DFT results

Formula & Space group & Case & Theory & Energy of CO on one atom less that at its best other site, in the RPA [eV] \\
\hline
In1 Lu2 Ni2 & Cmmm & (010) face & the study of adsorption in the RPA (on RPBE's orbitals and structures) & 0.23 \\